Calculated properties

Formula & Space group & Method & Result \\
\hline
GaH₄Th₂ & #140 & MACE-MPA-0 (machine-learned potential) & unit-cell volume (Z = 4) 375.8 Å³ \\
As₂Ga₃P & #119 & r²SCAN & unit-cell volume (Z = 2) 262.5 Å³ \\
Rb₈SSeTe₂ & #10 & r²SCAN & volume of the unit cell (12 atoms) 559.2 Å³; volume per atom 46.60 Å³ \\
rock salt calcium selenide & - & PET-OMat (a learned potential that was trained on PBE), at its own relaxed structure and not DFT's & unit cell volume 212.4 Å³; number of formula units Z 4 \\
MgGa2O4 & R3m & r²SCAN & unit cell volume (hexagonal axes, 42 atoms) 430.1 Å³; volume per atom 10.24 Å³ \\
C₂H₂N₂Se & #62 & r2SCAN+rVV10 & cell volume (Z = 4) 418.8 Å³ \\
PScTe & #129 & LDA & unit-cell volume 124.5 Å³; number of formula units Z 2 \\
potassium stannate (K₂SnO₃) & #36 & r²SCAN & unit cell volume (24 atoms) 420.0 Å³ \\
Ca₃Ga₃PtSn₂ & #189 & r²SCAN & unit cell volume (9 atoms) 202.4 Å³ \\
Al₂GaSrZn & #107 & r²SCAN & cell volume 204.8 Å³; number of formula units Z 2 \\
cadmium tetraphosphide (CdP₄) & #14 & HSE & conventional cell volume (10 atoms) 206.7 Å³ \\
Ag₂BiPd₅ & #139 & r²SCAN & unit cell volume 265.1 Å³; number of atoms in the cell 16; volume per atom 16.57 Å³ \\
BeMg₂Se₂Te & #44 & r2SCAN+rVV10 & unit cell volume 298.3 Å³; number of formula units Z 2; volume per atom 24.86 Å³ \\
CSi₃ & #67 & GFN1-xTB (tight binding) & volume of the unit cell (16 atoms) 280.4 Å³; volume per atom 17.53 Å³ \\
C₄MoSi₃ & #156 & GGA-PBEsol & unit-cell volume 87.34 Å³; number of atoms in the cell 8 \\
B₂Co₃Lu & #191 & GGA-PBE & cell volume 64.06 Å³; number of atoms in the cell 6; volume per atom 10.68 Å³ \\
cupric bromide (CuBr₂) & #122 & GGA-PBEsol & unit cell volume 302.7 Å³; number of formula units Z 4 \\
RuScZn₂ & #139 & GGA-PBEsol & cell volume (8 atoms) 117.2 Å³; volume per atom 14.66 Å³ \\
HfSi₈Ti₇ & #8 & LDA & conventional cell volume (32 atoms) 464.5 Å³ \\
GeSi7 & Pmm2 & GGA-PBEsol & volume of the conventional unit cell 162.8 Å³; number of formula units Z 1 \\
rock salt lutetium monoselenide & #225 & PET-MAD-S 1.6 (machine-learned potential) & unit cell volume (8 atoms) 177.7 Å³ \\
TaIrGe & P-62m & GGA-PBEsol & unit cell volume 138.1 Å³; number of formula units Z 3 \\
InN₆Sc₅ & #12 & GGA-PBEsol & conventional cell volume (Z = 2) 274.2 Å³ \\
SrTa2O6 & Imma & r²SCAN & cell volume V 572.8 Å³; number of formula units Z 4 \\